Computed values

## hexagonal ZrTiGe in P-62m
DFT-r2SCAN results
ΔE_hull: 8 meV per atom
cohesive energy: 5.57 eV per atom
density of states at the Fermi level: 0.55 per eV per atom
Sommerfeld parameter γ from the bare DOS at EF: 3.87 mJ/(mol K²)
density: 6.47 g/cm³

## orthorhombic K2Li2SeS in Imma
DFT-PBEsol results
⟨ε∞⟩: 3.936
coefficient of linear expansion at 300 K averaged over the three principal axes: 27.67 ppm/K
overall Grueneisen parameter (T = 300 K): 1.358
isobaric heat capacity Cp at T = 300 K: 141.78 J/(mol K)
entropy at 298.15 K: 189.54 J/(mol K)
static refractive index n(0) averaged over directions: 1.984

## Ti3VC4 in Cmmm
DFT-r2SCAN results
vibrational entropy at 100 K: 14.4 J/(mol K)
vibrational entropy at 200 K: 58.4 J/(mol K)
vibrational entropy at 298 K: 104.8 J/(mol K)
vibrational entropy at 600 K: 217.6 J/(mol K)
vibrational entropy at 1000 K: 312.8 J/(mol K)

## V2RhGe in P21/m
DFT-r2SCAN results
ΔE_hull: 49 meV per atom
cohesive energy: 5.10 eV per atom
density of states at the Fermi level: 0.72 per eV per atom
Sommerfeld parameter γ from the bare DOS at EF: 6.80 mJ/(mol K²)
density: 8.41 g/cm³

## triclinic YPS4 in P-1
r²SCAN+rVV10 results
vibrational entropy at 50 K: 17.4 J/(mol K)
vibrational entropy at 100 K: 51.6 J/(mol K)
vibrational entropy at 200 K: 114.0 J/(mol K)
vibrational entropy at 298 K: 162.0 J/(mol K)
vibrational entropy at 600 K: 258.0 J/(mol K)
vibrational entropy at 1000 K: 332.4 J/(mol K)

## tetragonal GdLuHg2 in P4/mmm
DFT-r2SCAN results
ΔE_hull: 0.0 meV per atom
cohesive energy: 2.86 eV per atom
density of states at the Fermi level: 0.75 per eV per atom
Sommerfeld parameter γ from the bare DOS at EF: 7.04 mJ/(mol K²)
density: 12.27 g/cm³
formation energy per atom including spin-orbit coupling: -0.604 eV per atom

## tetragonal Ga2Al2Sn in P4/mbm
DFT-r2SCAN results
ΔE_hull: 164 meV per atom
cohesive energy: 3.06 eV per atom
density of states at the Fermi level: 0.35 per eV per atom
Sommerfeld parameter γ from the bare DOS at EF: 4.15 mJ/(mol K²)
density: 5.42 g/cm³
formation energy per atom including spin-orbit coupling: 0.165 eV per atom

## LiNbO3-type ZnTiO3 in R3c
DFT-r2SCAN results
V(300 K): 10.37 Å3/atom
density ρ at T = 300 K: 5.17 g/cm³
static-lattice bulk modulus: 192 GPa
incompressibility at 0 K: 186 GPa
incompressibility at 300 K: 182 GPa
constant-pressure heat capacity at 300 K: 98.0 J/(mol K)
measured: ZnTiO3 (R-3): density = 5.16 g/cm³

## cubic LaNiBi in F-43m
DFT-r2SCAN results
isochoric heat capacity CV at T = 50 K: 38.4 J/(mol K)
isochoric heat capacity CV at T = 100 K: 62.1 J/(mol K)
isochoric heat capacity CV at T = 200 K: 71.4 J/(mol K)
isochoric heat capacity CV at T = 298 K: 73.2 J/(mol K)
isochoric heat capacity CV at T = 600 K: 74.4 J/(mol K)
isochoric heat capacity CV at T = 1000 K: 74.7 J/(mol K)

## Ta2O5-BaO-TiO2-GeO2 glass (molar ratio 25:38.7:21.2:15)
r²SCAN+rVV10 results
remark: a learned potential made the glass
vibrational entropy at 300 K: 2.72 k_B per atom
zero-point energy (ZPE): 66.7 meV per atom

## Zr2Co2Li in Immm
PBEsol+DMFT results
Sommerfeld coefficient γ: 11.360 mJ/(mol K²)

## monoclinic BaTa12S16 in Cm
DFT-r2SCAN results
ΔE_hull: 29 meV per atom
cohesive energy: 6.22 eV per atom
density of states at the Fermi level: 0.09 per eV per atom
Sommerfeld parameter γ from the bare DOS at EF: 6.4 mJ/(mol K²)
density: 8.65 g/cm³
formation energy per atom including spin-orbit coupling: -1.221 eV per atom

## NbAsP in C2/m
DFT-PBEsol results
lowest q = 0 optical phonon frequency ν_opt (minus sign if imaginary): 141.3 cm^-1
coefficient of linear expansion at 300 K averaged over the three principal axes: 6.258 ppm/K
overall Grueneisen parameter (T = 300 K): 1.261
isobaric heat capacity Cp at T = 300 K: 67.29 J/(mol K)
entropy at 298.15 K: 74.37 J/(mol K)

## tetragonal Nb3Pt5 in P4/mmm
PBEsol+DMFT results
Sommerfeld coefficient γ: 12.456 mJ/(mol K²)

## Sc2AgSe in Cmcm
DFT-r2SCAN results
ΔE_hull: 37 meV per atom
cohesive energy: 4.38 eV per atom
density of states at the Fermi level: 0.52 per eV per atom
Sommerfeld parameter γ from the bare DOS at EF: 4.92 mJ/(mol K²)
density: 5.56 g/cm³

## hexagonal Sc6GaTe2 in P-62m
DFT-r2SCAN results
ΔE_hull: 12 meV per atom
cohesive energy: 4.31 eV per atom
density of states at the Fermi level: 0.41 per eV per atom
Sommerfeld parameter γ from the bare DOS at EF: 8.64 mJ/(mol K²)
density: 4.87 g/cm³
formation energy per atom including spin-orbit coupling: -0.802 eV per atom

## orthorhombic In2GeSe5 in Cmc21
PET-MAD, harmonic, at constant volume, on a structure that the potential relaxed and DFT didn't results
harmonic vibrational heat capacity at T = 298 K using a machine-learning force field (MLFF): 190.4 J/(mol K)

## monoclinic Ti8GaGe2 in C2/m
DFT-r2SCAN results
ΔE_hull: 76 meV per atom
cohesive energy: 4.79 eV per atom
density of states at the Fermi level: 0.54 per eV per atom
Sommerfeld parameter γ from the bare DOS at EF: 14.0 mJ/(mol K²)
density: 5.47 g/cm³

## tetragonal ordered FeSn0.5Si0.5 in P4/mmm
PBEsol+DMFT results
Sommerfeld coefficient γ: 2.800 mJ/(mol K²)

## monoclinic CuPtCo2O4 in P2/c
PBEsol+DMFT results
Sommerfeld coefficient γ: 3.800 mJ/(mol K²)

## rhombohedral Y8AsP3S4 in R-3m
DFT-r2SCAN results
ΔE_hull: 4 meV per atom
cohesive energy: 5.74 eV per atom
density of states at the Fermi level: 0.32 per eV per atom
Sommerfeld parameter γ from the bare DOS at EF: 12.0 mJ/(mol K²)
density: 4.69 g/cm³

## tetragonal La2Ni3RhGe4 in P-4m2
DFT-r2SCAN results
ΔE_hull: 18 meV per atom
cohesive energy: 5.04 eV per atom
density of states at the Fermi level: 0.53 per eV per atom
Sommerfeld parameter γ from the bare DOS at EF: 12.5 mJ/(mol K²)
density: 8.08 g/cm³

## monoclinic MnOF2 in P21/c
r²SCAN+U results
isochoric heat capacity CV at T = 50 K: 19.2 J/(mol K)
isochoric heat capacity CV at T = 100 K: 46.0 J/(mol K)
isochoric heat capacity CV at T = 200 K: 74.0 J/(mol K)
isochoric heat capacity CV at T = 298 K: 84.8 J/(mol K)
isochoric heat capacity CV at T = 600 K: 94.4 J/(mol K)
isochoric heat capacity CV at T = 1000 K: 97.6 J/(mol K)

## Cs4NaMn3Br12 in Im-3m
r²SCAN+U+rVV10 results
ΔE_hull: 18 meV per atom
density of states at the Fermi level: 0.26 per eV per atom
Sommerfeld parameter γ from the bare DOS at EF: 12.4 mJ/(mol K²)
density: 4.44 g/cm³